First-principles data

At the r²SCAN level, Al7P3As3Sb [R3m] shows a unit-cell volume (hexagonal axes) of 953.4 Å³, a number of atoms in the cell of 42 and a volume per atom of 22.70 Å³. At the SevenNet-0 (machine-learned potential) level, Ba4Hf2Zr2S11O [I4/mmm] shows a volume of the conventional unit cell of 998.1 Å³ and a number of formula units Z of 2. According to HSE06, ZnGaSbS [R3m] has a volume of the unit cell (hexagonal axes, 12 atoms) of 296.6 Å³. According to LDA, HfSi2N4 [Pm] has a unit cell volume of 167.6 Å³ and a number of atoms in the cell of 14. At the HSE06 level, MgZrPtAg [F-43m] shows a cell volume V (16 atoms) of 287.7 Å³. At the r²SCAN level, AgInGaSn [Pmm2] shows a cell volume of 87.96 Å³ and a number of formula units Z of 1. At the r2SCAN+SOC level, KRb2TlCl6 [R-3] shows a volume of the unit cell (hexagonal axes, Z = 3) of 982.4 Å³. At the LDA level, TiIrBr6 [C2] shows a volume of the conventional unit cell of 393.8 Å³ and a number of formula units Z of 2. At the PET-MAD-S 1.6 (machine-learned potential) level, Al5AgSe8 [F-43m] shows a unit-cell volume of 1226 Å³ and a number of formula units Z of 4. According to PET-OMat-S (machine-learned potential), Fe7Mn3PdNi3 [P4mm] has a unit cell volume (14 atoms) of 158.7 Å³. At the PET-OMAD-S (machine-learned potential) level, Lu2CH2 [I-4m2] shows a volume of the unit cell (10 atoms) of 190.2 Å³. According to r²SCAN, BaAgAs [P6_3/mmc] has a cell volume (Z = 2) of 168.1 Å³ and a volume per atom of 28.01 Å³. According to HSEsol, BaMgAl3 [F222] has a unit cell volume of 490.3 Å³ and a number of formula units Z of 4. At the PBEsol level, ZnCd4S4Te [I-4] shows a unit cell volume of 500.4 Å³, a number of formula units Z of 2 and a volume per atom of 25.02 Å³. According to r²SCAN, Zn7S2Se2Te3 [R3m] has a volume of the unit cell (hexagonal axes, Z = 3) of 1017 Å³. At the EAM (force field) level, CoPt2Ni3 [P-3m1] shows a unit cell volume (Z = 1) of 73.23 Å³. According to PBE, GdAlO3 [R-3c] has a cell volume V (hexagonal axes) of 317.1 Å³, a number of atoms in the cell of 30 and a volume per atom of 10.57 Å³. At the HSE06 level, ScGa2Zr3N6 [C2/m] shows a conventional cell volume of 270.5 Å³ and a number of atoms in the cell of 24. At the revPBE+D3 level, PbFe12O19 [P63/mmc] (remark: D3 may have made this false) shows a unit cell volume of 689.9 Å³ and a number of atoms in the cell of 64. According to MS0, ScTi2PtN [I4/mcm] has a conventional cell volume (20 atoms) of 289.8 Å³. At the PBE level, NbWMo [Cmcm] shows a unit-cell volume of 198.6 Å³, a number of atoms in the cell of 12 and a volume per atom of 16.55 Å³. According to MACE-MPA-0 (machine-learned potential), Ti4In5AgAl6 [Fmmm] has a volume of the unit cell of 1142 Å³, a number of atoms in the cell of 64 and a volume per atom of 17.84 Å³. According to PBEsol, Cd3Zn3SeTe5 [P3m1] has a unit cell volume of 360.1 Å³ and a number of atoms in the cell of 12. According to PBE, NbCu2 [Fd-3m] has a unit-cell volume of 332.2 Å³, a number of atoms in the cell of 24 and a volume per atom of 13.84 Å³.